DFT results

| Crystal | Symmetry | Case | Functional | Result |
|---|---|---|---|---|
| CaLu2O4 | Cmcm | at 300 K | r2SCAN | frequency below which heat is carried (50%) 70 cm-1; frequency below which heat is carried (90%) 209 cm-1 |
| Al3Ga4Sb4As3 | Imm2 | - | optB88-vdW | calculated smallest direct gap 0.372 eV |